Calculated properties

compound  space group  functional  result
Sc5Ir2Sn4  Pbam  r²SCAN  DOS(E_F) (with SOC) 0.42 per eV per atom
orthorhombic ScTe2  Immm  r2SCAN+rVV10  DOS(E_F) (with SOC) 0.29 per eV per atom
Zr6MoTe2  P-62m  r²SCAN  DOS(E_F) (with SOC) 0.86 per eV per atom
orthorhombic Zr6WIr5  Immm  r²SCAN  DOS(E_F) (with SOC) 0.82 per eV per atom; E_coh with spin-orbit coupling 6.82 eV atom⁻¹
tetragonal Hf5CoRh4  P4/mmm  r²SCAN  DOS(E_F) (with SOC) 0.66 per eV per atom; E_coh with spin-orbit coupling 6.37 eV atom⁻¹
orthorhombic TaMo3B2C2  Amm2  r²SCAN  DOS(E_F) (with SOC) 0.25 per eV per atom
rhombohedral YAmN2  R-3m  r²SCAN  DOS(E_F) (with SOC) 0.63 per eV per atom
tetragonal Mg2Pt9Cu  P4/mmm  r²SCAN  DOS(E_F) (with SOC) 0.83 per eV per atom; E_coh with spin-orbit coupling 4.91 eV atom⁻¹
tetragonal ScInSn2  P4/mmm  r²SCAN  DOS(E_F) (with SOC) 0.45 per eV per atom
monoclinic CaEu2UO6  P21/c  r²SCAN  DOS(E_F) (with SOC) 1.15 per eV per atom
triclinic Bi4Mg(P2O7)4  P1  r²SCAN  DOS(E_F) (with SOC) 0.21 per eV per atom
tetragonal Sc2RhPt  P4/mmm  r²SCAN  DOS(E_F) (with SOC) 0.47 per eV per atom; E_coh with spin-orbit coupling 5.77 eV atom⁻¹